Computed values

RPBE run on kagome CoSn, (0001) face finished: adsorption energy of CO by RPBE = -2.13 eV, adsorption energy of COOH by RPBE = -0.75 eV, adsorption energy of CO less that of COOH by RPBE = -1.38 eV